DFT results

crystal  space group  theory  remark  result
RuCo2AlC  P4/mmm  DFT-r2SCAN  doubtful  unit cell volume (Z = 1) 55.58 Å³
CdZn₂O₃  I-4m2  DFT-PBEsol  -  volume of the conventional unit cell (Z = 2) 158.1 Å³; volume per atom 13.18 Å³
Zn₂CrMnF₁₀  P2₁/c  PBE+U  -  unit cell volume (28 atoms) 367.1 Å³; volume per atom 13.11 Å³
ZrWAg  P4/nmm  PET-OMat-S (machine-learned potential)  -  unit cell volume 114.1 Å³; number of atoms in the cell 6
Al₂Si₂S₅O  Cm  DFT-PBEsol  -  conventional cell volume 347.0 Å³; number of atoms in the cell 20
Tl₂CrF₆  P-3m1  CHGNet 0.3.0 (machine-learned potential)  -  cell volume (Z = 1) 148.3 Å³
ZnBiS  Pnma  DFT-PBEsol  -  conventional cell volume 316.5 Å³; number of atoms in the cell 12
ZrTiN₂  R-3m  DFT (LDA)  -  unit cell volume (hexagonal axes) 124.1 Å³; number of atoms in the cell 12